Simulation summary

OsCoSn$_{4}$ (space group I422) by GGA-PBEsol => unit cell volume 223.0 Å³, number of atoms in the cell 12
SrB$_{4}$O$_{7}$ (strontium tetraborate) (space group Pmn2$_{1}$) by GGA-PBE => cell volume V 207.1 Å³, number of atoms in the cell 24
In$_{2}$PAs (space group P3m1) by GFN1-xTB (tight binding) => unit-cell volume (8 atoms) 218.1 Å³
CaRhSn (space group P4/nmm) by GGA-PBEsol => unit cell volume 135.5 Å³, number of formula units Z 2
HgZn3S2Se2 (space group P3m1) by LAK => conventional cell volume 189.8 Å³, number of atoms in the cell 8, volume per atom 23.72 Å³
CaIr$_{2}$As$_{2}$ (space group I4/mmm) by PET-OMat-S (machine-learned potential) => unit cell volume (Z = 2) 194.6 Å³
TaNbCo$_{6}$Al$_{4}$ (space group Pmm2) by PET-OMat-S (machine-learned potential) => unit cell volume (12 atoms) 153.8 Å³
Na$_{2}$ZnGeCl$_{6}$ (space group R3) by HSE => conventional cell volume (hexagonal axes, 30 atoms) 813.4 Å³, volume per atom 27.11 Å³
C15 LaIr$_{2}$ by GGA-PBE => volume of the unit cell (24 atoms) 463.4 Å³
TiMo (space group Pmm2) by GGA-PBE => cell volume V (Z = 4) 128.8 Å³
TiNbCN (space group P4/mmm) by PET-OMAD-S (machine-learned potential) => volume of the conventional unit cell (Z = 1) 40.93 Å³, volume per atom 10.23 Å³
Zr$_{6}$FeIn$_{5}$ (space group Immm) by PET-OMat-S (machine-learned potential) => volume of the unit cell 511.6 Å³, number of formula units Z 2
Ga$_{3}$B$_{3}$N$_{4}$P$_{2}$ (space group P-6m2) by rev-vdW-DF2 => volume of the conventional unit cell (Z = 1) 183.5 Å³
Li$_{2}$WS$_{4}$ (space group P-42c) by r²SCAN => conventional cell volume 428.0 Å³, number of formula units Z 2, volume per atom 30.57 Å³
ZnGa$_{2}$Se$_{4}$ (zinc gallium selenide) (space group P-42m) by HSE => cell volume (Z = 1) 169.2 Å³
SrCaRu$_{2}$Ge$_{2}$ (space group P4mm) by LAK => unit-cell volume 136.7 Å³, number of formula units Z 1
Mg$_{2}$Pb$_{2}$SnS$_{5}$ (space group R3m) by HISS => volume of the conventional unit cell (hexagonal axes) 672.8 Å³, number of atoms in the cell 30
MgCdZn$_{2}$O$_{4}$ (space group R3m) by SevenNet-0 (machine-learned potential) => volume of the conventional unit cell (hexagonal axes, 24 atoms) 322.8 Å³, volume per atom 13.45 Å³
Nb4AsP3 (space group Fdd2) by PET-OMAD-S (machine-learned potential) => unit cell volume 1023 Å³, number of formula units Z 8, volume per atom 15.98 Å³
BaSrFe4P2As2 (space group Amm2) by r2SCAN-L => conventional cell volume (20 atoms) 361.0 Å³, volume per atom 18.05 Å³
NaPb$_{31}$Se$_{32}$ (space group Pm-3m) by r2SCAN+rVV10 => conventional cell volume 1838 Å³, number of formula units Z 1, volume per atom 28.72 Å³
WC-type NbN (space group P-6m2) by DFT-LDA => unit-cell volume 20.75 Å³, number of atoms in the cell 2
RbTaAs$_{2}$ (space group I-42d) by r²SCAN => volume of the conventional unit cell 570.2 Å³, number of formula units Z 4
SbAl2P2As (space group P3m1) by GGA-PBEsol => unit cell volume 144.0 Å³, number of atoms in the cell 6, volume per atom 23.99 Å³
Sr2HfRuO6 (space group I4/m) by MACE-MPA-0 (machine-learned potential) => cell volume V 265.4 Å³, number of formula units Z 2, volume per atom 13.27 Å³
Sn$_{2}$PtSe$_{6}$ (space group P-31m) by optB88-vdW => unit cell volume 234.0 Å³, number of atoms in the cell 9
CuGaSiSe$_{4}$ (space group Ama2) by PET-OMat-S (machine-learned potential) => cell volume 675.8 Å³, number of atoms in the cell 28
KLiF$_{2}$ (space group R-3m) by DFT-LDA => cell volume (hexagonal axes, 12 atoms) 217.9 Å³, volume per atom 18.16 Å³
Hf$_{3}$ZrC$_{3}$O (space group Pmmm) by r²SCAN => volume of the unit cell (8 atoms) 99.13 Å³
RuRhInSn (space group Pmmm) by r²SCAN => volume of the conventional unit cell 65.96 Å³, number of formula units Z 1
Ca$_{5}$P$_{8}$ (space group C2/m) by r²SCAN => cell volume V 585.0 Å³, number of atoms in the cell 26
Mg$_{3}$Au$_{5}$ (space group Cmmm) by r²SCAN => volume of the unit cell (16 atoms) 278.4 Å³, volume per atom 17.40 Å³